Calculations on LiZr₃Ir₄ (No. 139) with r²SCAN yield a permittivity at 633 nm (ε1) of -1.1 and a permittivity at 633 nm (ε2) of 20.